DFT results

Within r2SCAN+rVV10, famatinite Ga₃InAs₄ is found to have a volume of the conventional unit cell of 380.8 Å³ and a number of atoms in the cell of 16.

hexagonal HfS (hafnium monosulfide) (P6₃mc) was studied in MS1, where its unit cell volume equals 82.09 Å³ and its number of atoms in the cell equals 4.

Within PBEsol, orthorhombic PtTeSe (Pmn2₁) is found to have a conventional cell volume of 136.8 Å³ and a number of atoms in the cell of 6.

KMn2Zn2P3 (R-3m) was studied in r²SCAN, where its unit cell volume (hexagonal axes, 24 atoms) equals 482.2 Å³.

tetragonal Be₃Cd₄MgTe₈ (P4̄) was studied in r2SCAN+rVV10, where its unit cell volume equals 468.2 Å³ and its number of formula units Z equals 1.

Hf12Ti9Mo4Sn15 (P-31m) was studied in LDA, where its unit cell volume (80 atoms) equals 1514 Å³.

tetragonal SnY₅Se₄ (I4/m) was studied in SevenNet-0 (machine-learned potential), where its cell volume V equals 511.9 Å³ and its number of atoms in the cell equals 20.

orthorhombic Sn₂Si₂CGe₃ (Cmm2) was studied in r²SCAN, where its unit cell volume (16 atoms) equals 340.4 Å³.

Within vdW-DF-cx, B2 VRu (Pm-3m) is found to have a unit cell volume (2 atoms) of 26.55 Å³.

Within r²SCAN, monoclinic Cd₂Mg₂TeSe₃ (Pm) is found to have a unit cell volume of 466.4 Å³ and a number of atoms in the cell of 16.

Within r²SCAN, rhombohedral Ca (calcium metal) (R3̄m) is found to have a unit cell volume (hexagonal axes, 12 atoms) of 519.7 Å³.

WAs (P63mc) was studied in r²SCAN, where its cell volume V equals 69.42 Å³, its number of atoms in the cell equals 4 and its volume per atom equals 17.36 Å³.

Within PBEsol, tetragonal Ca₃BN₃ (P4/mmm) is found to have a unit cell volume (7 atoms) of 99.80 Å³.

trigonal Zr₃CN₂ (P3̄m1) was studied in r²SCAN, where its unit cell volume (6 atoms) equals 74.56 Å³.

Within r²SCAN, RbFe4Sb12 (Im-3) is found to have a unit-cell volume (34 atoms) of 799.3 Å³.

Within r²SCAN, tetragonal VS₂ (vanadium(IV) sulfide) (P4₂/mnm) is found to have a unit cell volume of 104.1 Å³, a number of formula units Z of 2 and a volume per atom of 17.35 Å³.

Within PBE, tetragonal Ni₂ScSi₂ (I4/mmm) is found to have a volume of the unit cell of 140.0 Å³, a number of atoms in the cell of 10 and a volume per atom of 14.00 Å³.

Within r²SCAN, cubic Au₃La₃As₄ (I4̄3d) is found to have a unit cell volume (40 atoms) of 950.8 Å³.

cubic PaTlS₃ (Fd3̄m) was studied in r2SCAN+rVV10, where its conventional cell volume equals 2470 Å³ and its number of formula units Z equals 16.

Cu2GeO3 (Imm2) was studied in r²SCAN, where its unit cell volume equals 142.2 Å³ and its number of formula units Z equals 2.

Within MACE-MPA-0 (machine-learned potential), orthorhombic Zn₃MgO₄ (Cmcm) is found to have a unit cell volume of 413.6 Å³, a number of formula units Z of 4 and a volume per atom of 12.93 Å³.

Within r²SCAN, tetragonal Pd₂YP₂ (I4/mmm) is found to have a unit cell volume (Z = 2) of 164.6 Å³.

rhombohedral Ba₂SeTe (R3m) was studied in PBEsol, where its unit cell volume (hexagonal axes) equals 462.2 Å³, its number of atoms in the cell equals 12 and its volume per atom equals 38.52 Å³.

tetragonal CoMnPrSi₂ (I4̄m2) was studied in r²SCAN, where its unit-cell volume equals 167.4 Å³ and its number of atoms in the cell equals 10.

Within PET-OMAD-S+D3(BJ) (machine-learned potential), monoclinic C₄HN₅ (P2₁/c) is found to have a conventional cell volume of 481.5 Å³ and a number of atoms in the cell of 40.

Within PBEsol, rhombohedral MgBaC₂O₆ (R3̄m) is found to have a conventional cell volume (hexagonal axes) of 360.1 Å³, a number of formula units Z of 3 and a volume per atom of 12.00 Å³.

tetragonal NbHfS₄ (P4̄m2) was studied in PBE, where its unit cell volume (6 atoms) equals 116.9 Å³.

Within HSE12+SOC, tetragonal Mn₂V (I4/mmm) is found to have a unit cell volume (6 atoms) of 67.46 Å³.

orthorhombic Pt₅Co₃ (Cmmm) was studied in r²SCAN, where its volume of the unit cell (Z = 2) equals 224.2 Å³.

Pd8In2Ga (Immm) was studied in r²SCAN, where its cell volume V equals 356.0 Å³ and its number of formula units Z equals 2.

Within r2SCANh, trigonal Ga₄In₂P₃Sb₃ (P3m1) is found to have a volume of the unit cell of 313.1 Å³ and a number of formula units Z of 1.

Ge (Fm-3m) was studied in r²SCAN, where its unit cell volume equals 76.12 Å³ and its number of atoms in the cell equals 4.